At the HISS level, Hf₂Zr₂MnFe₃ (P4mm, No. 99) (2 + 2 superlattice) (remark: doubtful: the cell isn't fully relaxed) shows an atomic volume of 15.7 Å^3/atom.

At the MACE-MPA-0 (machine-learned potential) level, FePt₂Ni (P4/mmm, No. 123) (-1.5% uniaxial strain along [001]) shows an atomic volume of 13.7 Å^3/atom.